Simulation summary

crystal, symmetry, method, free-carrier plasma frequency [eV], RMS Fermi velocity [×10⁵ m/s], interconnect figure of merit ρλ [×10⁻¹⁶ Ω m²], plasma frequency along the direction where it is lowest [eV], maximum plasma frequency [eV], ρλ along the most favorable axis [×10⁻¹⁶ Ω m²]
Sc4V2Al3C3, "C2/c, no. 15", DFT (r2SCAN), 2.61, 2.75, 21.2, 1.46, 3.13, 15.0
Y3AuAl3Sn2, "P-62m, no. 189", DFT (r2SCAN), 3.56, 5.04, 20.4, 2.86, 3.87, 17.6
YFeRuP2, "I-4m2, no. 119", DFT (r2SCAN), 3.96, 4.38, 15.8, 3.32, 4.99, 10.9
Gd2ReB6, Pbam, DFT (r2SCAN), 2.18, 2.92, 33.5, 1.45, 2.96, 19.1
ZrTi2Ga2, "P4/mbm, no. 127", DFT (r2SCAN), 2.26, 2.07, 20.8, 1.60, 3.20, 11.1
C8H4Cl2CuN2S4, C2/m, r2SCAN+rVV10, 0.24, 0.45, 411, 0.21, 0.30, 289
SrAu3Al4, P4/mmm, DFT (r2SCAN), 6.07, 8.71, 12.2, 4.57, 6.70, 9.94
TlCuPaSe4, "P21/m, no. 11", r2SCAN+rVV10, 2.44, 6.92, 57.8, 0.07, 4.23, 19.3
MgAg9Al2, "P4/mmm, no. 123", DFT (r2SCAN), 7.57, 11.4, 10.2, 7.07, 7.81, 9.56
La4Pd2Cu5, "P2/m, no. 10", DFT (r2SCAN), 3.23, 3.79, 19.1, 2.89, 3.49, 16.7
Pd5BiTe, "P4/mmm, no. 123", DFT (r2SCAN), 4.79, 5.01, 11.7, 4.22, 5.06, 10.3
Y2Zn3Sn, "Pmm2, no. 25", DFT (r2SCAN), 4.39, 4.93, 13.8, 3.88, 5.26, 9.48